Calculated properties

BaTe (space group P63/mmc), interstitial Ba, in the growth that favours it most
functional: r²SCAN+rVV10 with HSE06 band edges
energy of defect formation with the Fermi level at the gap centre: 1.26 eV

Th2S5 (space group Pbcn), Th vacancy (V_{Th}), defect formation energy minimized over growth conditions
functional: r²SCAN with HSE06 band edges
remark: further charges may be stable
energy of defect formation with the Fermi level at the gap centre: 0.49 eV

Ba4B2ON4 (space group Cmce), C replacing O (C_{O}), defect formation energy minimized over growth conditions
functional: r²SCAN with HSE06 band edges
energy of defect formation with the Fermi level at the gap centre: 3.41 eV

Ag3NSeO3 (space group R3c), Sr replacing Ag (Sr_{Ag}), equilibrated with the crystal's decomposition phases
functional: r²SCAN with HSE06 band edges
energy of defect formation with the Fermi level at the gap centre: 1.53 eV